First-principles data

- β-AlGa0.75In0.25O3/β-Ga0.75Al1.25O3 interface, (010) orientation, at the in-plane lattice constant of β-Ga2O3: a dielectric-dependent hybrid + spin-orbit coupling (remark: this method failed a lab check: barrier for holes) VBO (β-AlGa0.75In0.25O3 − β-Ga0.75Al1.25O3) -0.021 eV
- BeSiP2 (I-42d), Si on P's site: r2SCAN with HSE06 band edges emission linewidth at 300 K for electron capture by the 0 charge state 0.31 eV
- VMoF6 (R-3): r2SCAN+U electron band mass 16.00 m₀
- Sc4Hf5Ge8Se24 (Cm): r2SCAN+D4 net spin moment 0.00 μB/atom
- ordered Ga0.875Al0.125As (F-43m): r²SCAN mean CLTE (100 K) 2.7 10⁻⁶/K, mean CLTE (200 K) 5.4 10⁻⁶/K, mean CLTE (300 K) 6.3 10⁻⁶/K, mean CLTE (400 K) 6.6 10⁻⁶/K, mean CLTE (500 K) 6.8 10⁻⁶/K, mean CLTE (700 K) 6.9 10⁻⁶/K
- Ti3Ir2Pt (P4/mmm): r²SCAN Ti 3d partial density of states at the Fermi level per eV per Ti atom 0.99, Ir 5d partial density of states at the Fermi level per eV per Ir atom 0.29, Pt 5d partial density of states at the Fermi level per eV per Pt atom 0.14
- TaNb2V (P4/mmm): r²SCAN optical reflectivity R at 450 nm 53 %, optical reflectivity R at 550 nm 58 %, optical reflectivity R at 633 nm 58 %, optical reflectivity R at 650 nm 58 %
- YSc4In5 (P4/mmm): r²SCAN (remark: metallic, and in good metals electrons carry most of the heat) bulk-to-shear modulus ratio 2.18, longitudinal sound velocity vL 4.29 km/s, S-wave velocity VS 2.29 km/s, average speed of sound 2.56 km/s, θ_Debye 268 K, amorphous limit of the lattice thermal conductivity 0.61 W m-1 K-1
- magnesium acetylide (C2/m): HSE06 min. optical phonon freq. at Γ (imag. as negative) 152.8 cm^-1
- In3AsP2 (Cc): r2SCAN+rVV10 high-frequency edge of the phonon DOS 340 cm^-1, frequency of the uppermost LO branch as q → 0 340 cm^-1, average phonon wavenumber 187 cm^-1, TD derived from the average phonon frequency 359 K, largest phonon DOS gap 71 cm^-1, ZPVE 34.8 meV/atom
- inverse spinel nickel aluminum oxide (P4122): r2SCAN+U stiffness matrix element C11 409 GPa, stiffness matrix element C12 114 GPa, stiffness matrix element C13 167 GPa, stiffness matrix element C33 337 GPa, stiffness matrix element C44 145 GPa, stiffness matrix element C66 93.7 GPa
- m-Co4Al13 (100) (C2/m), spin polarization neglected: r²SCAN surface energy γ 1.45 J/m²
- La6CoIn2Ga (R-3): r²SCAN net spin moment 0.00 μB/atom
- ordered In0.875Ga0.125Se (Cm), freestanding sheet, 2-layer: rVV10 energy of cleavage 0.35 J/m²
- Mg5NiAg (P4/mmm): r²SCAN dip position in the reflection spectrum 740 nm, reflectance at the dip minimum 68 %
- Pd6Sn2Ge (P-62m): r²SCAN CIELAB lightness L* 82, colour parameter a* -4, CIELAB b* 4, chroma in the CIE L*a*b* colour space 6
- TlInAl2Cl8 (R-3): r2SCAN+rVV10 shifted to the HSE06 gap long-wavelength limit of the optical refractive index n∞ 1.80, clamped-ion dielectric permittivity ε(∞) 3.24, index of refraction n for 589 nm light 1.84, double refraction at long wavelengths 0.011, Δn(589 nm) 0.012, Abbe's number 29
- C4H4AgN3O2 (Pca21): r2SCAN+rVV10 electron band mass 11.00 m₀
- Zr4FeNiAs2 (Pm): r²SCAN per-atom electron population of the occupied As(4s) states 1.5, mean energy of the filled arsenic 4s states measured from the Fermi level -11.98 eV, per-atom electron population of the occupied As(4p) states 3.8, mean energy of the filled arsenic 4p states measured from the Fermi level -4.11 eV
- CuZn2AlSe4 (I-42m), holes: HSE06 + spin-orbit coupling absolute Seebeck coefficient S(T = 300 K) at doping level N = 1e+18 cm⁻³ 484 μV K⁻¹, absolute Seebeck coefficient S(T = 300 K) at doping level N = 1e+19 cm⁻³ 296 μV K⁻¹, absolute Seebeck coefficient S(T = 300 K) at doping level N = 1e+20 cm⁻³ 149 μV K⁻¹, absolute Seebeck coefficient S(T = 300 K) at doping level N = 1e+21 cm⁻³ 62 μV K⁻¹
- InSnSb (0001) (P3m1): r2SCAN+rVV10 surface energy γ 0.60 J/m²
- a-ZnSnO (atomic ratio Zn:Sn:O = 20:20:60), Cl at an interstitial site (Cl_i), site-to-site average: HSE06 (remark: this method failed its lab check; a learned potential made the glass) effective Hubbard U in charge state 0 -0.82 eV
- Zr2CI2 (P-3m1): r2SCAN+rVV10 interlayer slip barrier per unit area 1.77 meV/Å^2, energy barrier for interlayer sliding at the more resistant gap if two exist 1.77 meV/Å^2
- TaFeRhZn (F-43m): vdW-DF (remark: doubtful: it includes the strain energy of another functional's geometry) ΔEf -0.29 eV/atom
- CeAgSi2 (001) (Cmcm), t_film = 8.3 Å: r²SCAN E_vac − EF 3.83 eV
- Cs3RbCr2O8 (P-3m1): HSE06 calculated Eg 4.57 eV
- CaMg3Si3O10 (P-1): r²SCAN per-atom electron population of the occupied Si(3p) states 0.9, mean energy of the filled silicon 3p states measured from the valence band edge -5.89 eV, per-atom electron population of the occupied O(2p) states 5.3, mean energy of the filled oxygen 2p states measured from the valence band edge -3.80 eV
- gallium antimonate (I41md), temperature: 300, bands: hse06, carriers: electrons, doping: 19: AMSET (r2SCAN's bands fitted to HSE06's, with spin-orbit coupling) μn at 300 K from AMSET 276 cm2/V·s, μe (AMSET, 300 K, second-best axis) 258 cm2/V·s, polar optical phonon (POP) fraction of intrinsic electron scattering at 300 K 94 %, polar optical phonon scattering rate of electrons in the pure crystal at 300 K 22.3 per ps, AMSET-calculated mobility at 300 K for an electron concentration of 10¹⁹ cm⁻³ 170 cm2/V·s, AMSET n-type conductivity at 300 K for n = 10¹⁹ cm⁻³ 273 S/cm
- CaPdNpO6 (P-31c): HSE06 calculated Eg 3.06 eV
- AgCrSnSe3 (Cmcm): r²SCAN per-atom electron population of the occupied Ag(4d) states 9.8, mean energy of the filled silver 4d states measured from the valence band edge -4.18 eV, per-atom electron population of the occupied Cr(3d) states 4.7, mean energy of the filled chromium 3d states measured from the valence band edge -2.30 eV, per-atom electron population of the occupied Sn(5s) states 1.7, mean energy of the filled tin 5s states measured from the valence band edge -6.36 eV
- Cr2Al3 (P4132): r²SCAN largest local spin moment inside an integration sphere 2.45 μ_B, average spin splitting within 1 eV below the valence band maximum 0.027 eV, average spin splitting in the lowest 1 eV of unoccupied states 0.033 eV, largest transport spin polarization 0.0 %, energy by which the best altermagnetic configuration is favored over the best non-altermagnetic one 106 meV per magnetic atom
- MgRh2Zn6 (C2/m): r²SCAN volume per atom 14.0 Å^3/atom